r2SCAN+rVV10 and r2SCAN gives CdS (R3m) a k²_max (thickness-shear mode) of 6.4 %, a maximum effective transverse piezoelectric coefficient e31,f of 0.48 C/m² and an energy-harvesting figure of merit FOM_max of 2.8 GPa.

DFT-r2SCAN predicts that NaNO2 (Imm2) has a k²_max (thickness-shear mode) of 6.5 %, a maximum effective transverse piezoelectric coefficient e31,f of 0.22 C/m² and an energy-harvesting figure of merit FOM_max of 1.4 GPa.

r2SCAN+U and HSE06 predicts that TaZrCrO6 (P42nm, No. 102) has a k²_max (thickness-shear mode) of 0.5 %, a maximum effective transverse piezoelectric coefficient e31,f of 0.34 C/m² and an energy-harvesting figure of merit FOM_max of 0.49 GPa.

DFT-r2SCAN predicts that CdCu2SiSe2S2 (Fmm2, No. 42) has a k²_max (thickness-shear mode) of 2.2 %, a maximum effective transverse piezoelectric coefficient e31,f of 0.27 C/m² and an energy-harvesting figure of merit FOM_max of 0.8 GPa.

DFT-r2SCAN gives LuP3O9 (Cc) a k²_max (thickness-shear mode) of 1.0 %, a maximum effective transverse piezoelectric coefficient e31,f of 0.23 C/m² and an energy-harvesting figure of merit FOM_max of 1.1 GPa.

r2SCAN+U+rVV10 gives Sn4MnTe5 (I4, No. 79) a k²_max (thickness-shear mode) of 0.0 %, a maximum effective transverse piezoelectric coefficient e31,f of 0.00 C/m² and an energy-harvesting figure of merit FOM_max of 0 GPa.